First-principles data

crystal & space group & functional & result \\
\hline
HgGeCl6 & R-3 & r²SCAN+D3(BJ) & volume of the conventional unit cell (hexagonal axes, Z = 3) 554.9 Å³; volume per atom 23.12 Å³ \\
LiTl & Pm-3m & DFT (LDA) & volume of the conventional unit cell (Z = 1) 37.76 Å³; volume per atom 18.88 Å³ \\
Ir2PdGa3 & P4/mmm & PET-OMat-S (machine-learned potential) & volume of the unit cell (Z = 1) 87.58 Å³ \\
W2S & C2/m & PET-OMat-S (machine-learned potential) & unit cell volume 406.4 Å³; number of atoms in the cell 24; volume per atom 16.93 Å³ \\
CBi2 & P4/mmm & r²SCAN+rVV10 & cell volume V (Z = 4) 315.7 Å³; volume per atom 26.31 Å³ \\
Li2Po & Fm-3m & r²SCAN+rVV10 & cell volume V 295.2 Å³; number of atoms in the cell 12 \\
HfTa3Si4 & Pmm2 & DFT (LDA) & cell volume V 125.1 Å³; number of atoms in the cell 8 \\
cassiterite (SnO2) & - & LAK & volume of the unit cell (6 atoms) 73.40 Å³; volume per atom 12.23 Å³ \\
Zr2LuN3 & I4/mmm & r²SCAN+SOC & conventional cell volume 148.3 Å³; number of formula units Z 2 \\
beta-CrAsO4 & - & PBE+U & conventional cell volume 285.8 Å³; number of formula units Z 4 \\
wurtzite AlN & P63mc & DFT-PBEsol & volume of the conventional unit cell (Z = 2) 42.10 Å³ \\
CuAu2AsS4 & I-42m & MACE-MPA-0 (machine-learned potential) & unit cell volume 342.6 Å³; number of formula units Z 2 \\
InB2AsSb2 & P3m1 & BEEF-vdW & conventional cell volume 133.8 Å³; number of formula units Z 1; volume per atom 22.31 Å³ \\
V2O & P-3m1 & DFT-PBEsol & unit cell volume 30.72 Å³; number of atoms in the cell 3 \\
MgGeO3 & Cm & LAK & cell volume 219.1 Å³; number of formula units Z 4 \\
Nb7Ge & I4/mmm & DFT-PBEsol & unit cell volume (16 atoms) 274.4 Å³; volume per atom 17.15 Å³ \\